Computed values

LiGeP (P3m1)
functional: rev-vdW-DF2
cell volume V (Z = 1): 57.00 Å³

BaCaZr2O6 (I-42m)
functional: DFT-PBEsol
cell volume: 274.8 Å³
number of formula units Z: 2

empressite (AgTe)
functional: HSEsol
cell volume (Z = 16): 813.8 Å³

Si3NbHf2N6 (P3m1)
functional: DFT-PBEsol
volume of the conventional unit cell (12 atoms): 113.9 Å³